Calculated properties

## SrZnAs2O7 (P2_1/c), 600 K
DFT-r2SCAN results
median free path (heat carriers): 12 nm
median speed (heat carriers): 2.4 km/s
median lifetime (heat carriers): 3.7 ps

## PrOI (P4/nmm), 300 K
r2SCAN+rVV10 results
median free path (heat carriers): 27 nm
median speed (heat carriers): 2.1 km/s
median lifetime (heat carriers): 14 ps

## ZrOTe (P4/nmm), 300 K
r2SCAN+rVV10 results
median free path (heat carriers): 57 nm
median speed (heat carriers): 2.7 km/s
median lifetime (heat carriers): 20 ps

## Fe3O2(PO4)2 (P2_1/c), 600 K
r2SCAN+U results
median free path (heat carriers): 9.7 nm
median speed (heat carriers): 3.1 km/s
median lifetime (heat carriers): 2.4 ps

## alpha-Ca2P2O7, 300 K
DFT-r2SCAN results
median free path (heat carriers): 3.5 nm
median speed (heat carriers): 2.6 km/s
median lifetime (heat carriers): 1.3 ps

## Fe3(BO3)2 (Pnnm), 300 K
r2SCAN+U results
median free path (heat carriers): 18 nm
median speed (heat carriers): 3.4 km/s
median lifetime (heat carriers): 5.0 ps

## Si3As4 (P-43m), 300 K
DFT-r2SCAN results
median free path (heat carriers): 98 nm
median speed (heat carriers): 2.5 km/s
median lifetime (heat carriers): 34 ps

## CdCl2-type CoCl2 (R-3m), 600 K
r2SCAN+U+rVV10 results
median free path (heat carriers): 8.1 nm
median speed (heat carriers): 2.7 km/s
median lifetime (heat carriers): 2.6 ps

## GaCrSe3 (Cmc21), at 300 K
r2SCAN+rVV10 results
median free path (heat carriers): 90 nm
median speed (heat carriers): 2.2 km/s
median lifetime (heat carriers): 36 ps

## Cs3Al2F9 (P6_3/mmc), 300 K
DFT-r2SCAN results
median free path (heat carriers): 5.5 nm
median speed (heat carriers): 1.6 km/s
median lifetime (heat carriers): 3.7 ps

## K6MnS4 (P6_3mc), 300 K
r2SCAN+rVV10 results
median free path (heat carriers): 27 nm
median speed (heat carriers): 2.2 km/s
median lifetime (heat carriers): 11 ps

## ReCl3 (R-3m), 300 K
r2SCAN+rVV10 results
median free path (heat carriers): 32 nm
median speed (heat carriers): 1.3 km/s
median lifetime (heat carriers): 18 ps